Simulation summary

Cs2AgCuBr6 (I4/mmm) by PBEsol+DMFT → electronic heat capacity coefficient 5.78 mJ/(mol K²)
VW8 (I4/mmm) by PBEsol+DMFT → electronic heat capacity coefficient 9.045 mJ/(mol K²)